tetragonal La9ScMg2 (P4/mmm) / r2SCAN / volume per atom 33.9 Å^3/atom